First-principles data

formula	symmetry	case	theory	remark	result	observed
C24H32I6N4Pb	P-1	-	r²SCAN+rVV10	-	convex hull distance ΔE_hull 127 meV/atom; cohesive energy per atom 4.50 eV atom⁻¹; mass density 2.78 g cm⁻³; formation enthalpy with spin-orbit coupling -0.156 eV atom⁻¹	-
tetragonal lanthanum orthoniobate	-	Cl replacing O	r²SCAN with HSE06 band edges	further charges may be stable	E_ZPL (hole capture, initial charge 0) 4.10 eV; Franck-Condon shift dFC for capture of a hole by a center of charge 0 0.99 eV; average phonon energy ⟨ħω⟩ for hole trapping at a defect of charge 0 69 meV; lower limit on the Huang–Rhys factor for hole capture by a center of charge 0 14.4; photoluminescence peak energy for radiative recombination of a valence-band hole with the defect in charge state 0 3.11 eV	-
Gd₂Co₇B₃	P6/mmm, No. 191	-	r2SCAN meta-GGA	-	net magnetization 0.12 T	saturation moment per atom = 0.875 μB
La₃O₂N	Fddd, No. 70	-	r2SCAN meta-GGA	-	average net Bader charge per La atom 1.61 e; average net Bader charge per O atom -1.48 e; average net Bader charge per N atom -1.87 e	-
PrFeO3	Pnma	-	r²SCAN+U	-	single-crystal elastic constant C11 242 GPa; single-crystal elastic constant C12 123 GPa; single-crystal elastic constant C13 138 GPa; single-crystal elastic constant C22 291 GPa; single-crystal elastic constant C23 137 GPa; single-crystal elastic constant C33 305 GPa	-
C₄H₄I₂	P1̄, No. 2	-	DFT-LDA	doubtful: it includes the strain energy of another functional's geometry	heat of formation 0.1 eV atom⁻¹	-
Cd₃BeTe₄	I4̄2m, No. 121	-	r2SCAN meta-GGA	-	mass density 5.61 g cm⁻³; energy relative to competing phases 18 meV/atom; cohesive energy per atom 2.54 eV atom⁻¹	-
CsMnN2	Cmce	-	r2SCAN meta-GGA	-	main component Vzz of the EFG tensor at Cs 3.78 ×10²¹ V/m²; Cs quadrupolar asymmetry parameter ηQ 0.27; modulus of the cesium nuclear quadrupole coupling e²Qq/h 0.314 MHz; highest nuclear quadrupole resonance frequency of cesium 0.067 MHz; main component Vzz of the EFG tensor at Mn -2.56 ×10²¹ V/m²; Mn quadrupolar asymmetry parameter ηQ 0.38	-
BiPtSbO₆	P3̄1c, No. 163	-	r²SCAN with spin–orbit coupling	-	undoped electrical conductivity over relaxation time along the a axis at 900 K 0.00051 ×10¹⁸ per Ω m s; intrinsic σ/τ along c at 900 K 0.00083 ×10¹⁸ per Ω m s	-
ScAlV₂O₆	P1, No. 1	-	r²SCAN+U	-	net magnetization 0.46 T	-
Nb₂Ni₃Ga	P6₃/mmc, No. 194	-	r2SCAN meta-GGA	-	Nb 4d orbital occupancy per atom 4.3; band center ε_4d − EF of occupied Nb states -2.29 eV; Ni 3d orbital occupancy per atom 8.8; band center ε_3d − EF of occupied Ni states -2.31 eV; Ga 4s orbital occupancy per atom 1.2; band center ε_4s − EF of occupied Ga states -7.63 eV	-
TaRuS₄	Amm2, No. 38	-	r²SCAN+rVV10	elastically unstable	mass density 6.11 g cm⁻³	-